Calculated properties

compound & symmetry & system & lab value & theory & result \\
\hline
HfVN2 & R3m, #160 & - & - & r²SCAN & electronic density of states near the Fermi level (within about 0.2 eV) 0.355 states/eV per atom; avg. Fermi velocity v_F 3.050 10⁵ m/s; spin polarization near E_F 43.09 %; Drude plasma energy ħω_p averaged over directions 3.002 eV; Drude plasma frequency for light polarized in the basal plane 3.206 eV; bare c-axis plasma frequency ω_p,c 2.546 eV \\
TiAl2 & P-3m1, #164 & - & - & GGA-PBE & electronic density of states near the Fermi level (within about 0.2 eV) 0.961 states/eV per atom; avg. Fermi velocity v_F 3.676 10⁵ m/s \\
HfRuPdSi2 & I-4m2, #119 & lattice fixed to that of HfRuNiSi2 & - & GGA-PBEsol & electronic density of states near the Fermi level (within about 0.2 eV) 0.357 states/eV per atom; Drude plasma energy ħω_p averaged over directions 5.353 eV; Drude plasma frequency for light polarized in the basal plane 4.586 eV; bare c-axis plasma frequency ω_p,c 6.626 eV; direction-averaged ρλ 11.60 10⁻¹⁶ Ω m²; in-plane ρ_0 × λ (⊥ c) 14.93 10⁻¹⁶ Ω m² \\
K (potassium) & Im-3m, #229 & (110)-plane biaxial strain: -2.4% & unstrained K (Im-3m): plasma energy 3.94 eV (from optical plasma edge, core polarisation neglected) & PBE+D3(BJ) & electronic density of states near the Fermi level (within about 0.2 eV) 0.721 states/eV per atom; avg. Fermi velocity v_F 8.340 10⁵ m/s; Drude plasma energy ħω_p averaged over directions 4.320 eV; direction-averaged ρλ 20.99 10⁻¹⁶ Ω m²; strain-induced change in total energy 1.988 meV per atom; mean biaxial stress (tension positive) -0.197 GPa \\